Computed values

Fe-Rh-Ir compound FeRhIr4 [Pmmm, No. 47] by DFT-r2SCAN => convex hull distance ΔE_hull 47 meV per atom, cohesive energy 6.48 eV atom⁻¹, density of states at the Fermi level 0.90 per eV per atom, band-structure Sommerfeld coefficient γ_band 12.78 mJ/(mol K²), mass density 18.6 g/cc, energy of formation including the spin-orbit interaction -0.054 eV atom⁻¹
In5I5Cl [C2/m, No. 12] by r²SCAN+rVV10 => convex hull distance ΔE_hull 106 meV per atom, cohesive energy 2.52 eV atom⁻¹, density of states at the Fermi level 0.25 per eV per atom, band-structure Sommerfeld coefficient γ_band 6.6 mJ/(mol K²), mass density 4.88 g/cc, energy of formation including the spin-orbit interaction -0.524 eV atom⁻¹
Tl2TeBr [Cmcm, No. 63] by r²SCAN+rVV10 => convex hull distance ΔE_hull 53 meV per atom, cohesive energy 2.74 eV atom⁻¹, density of states at the Fermi level 0.08 per eV per atom, band-structure Sommerfeld coefficient γ_band 0.76 mJ/(mol K²), mass density 7.78 g/cc, energy of formation including the spin-orbit interaction -0.494 eV atom⁻¹
Hf-Zr-Nb compound HfZr3Nb8 [R3m, No. 160] by DFT-r2SCAN => convex hull distance ΔE_hull 63 meV per atom, cohesive energy 6.19 eV atom⁻¹, density of states at the Fermi level 1.79 per eV per atom, band-structure Sommerfeld coefficient γ_band 50.8 mJ/(mol K²), mass density 8.24 g/cc, energy of formation including the spin-orbit interaction 0.055 eV atom⁻¹
Sc8AgTe3 (scandium silver telluride) [Pm, No. 6] by DFT-r2SCAN => convex hull distance ΔE_hull 6 meV per atom, cohesive energy 4.23 eV atom⁻¹, density of states at the Fermi level 0.89 per eV per atom, band-structure Sommerfeld coefficient γ_band 25.3 mJ/(mol K²), mass density 4.98 g/cc, energy of formation including the spin-orbit interaction -0.732 eV atom⁻¹
Sc2MgRuC [P4/mmm] by DFT-r2SCAN => convex hull distance ΔE_hull 37 meV per atom, cohesive energy 5.17 eV atom⁻¹, density of states at the Fermi level 0.33 per eV per atom, band-structure Sommerfeld coefficient γ_band 3.85 mJ/(mol K²), mass density 4.52 g/cc
Fe4Ni15Ge (iron nickel germanide) [P4/mmm, No. 123] by DFT-r2SCAN => convex hull distance ΔE_hull 7 meV per atom, cohesive energy 4.76 eV atom⁻¹, density of states at the Fermi level 0.60 per eV per atom, band-structure Sommerfeld coefficient γ_band 28.4 mJ/(mol K²), mass density 8.96 g/cc
PdAu14Sb (palladium gold antimonide) [Amm2, No. 38] by DFT-r2SCAN => convex hull distance ΔE_hull 52 meV per atom, cohesive energy 3.41 eV atom⁻¹, density of states at the Fermi level 0.34 per eV per atom, band-structure Sommerfeld coefficient γ_band 12.6 mJ/(mol K²), mass density 17.46 g/cc, energy of formation including the spin-orbit interaction 0.001 eV atom⁻¹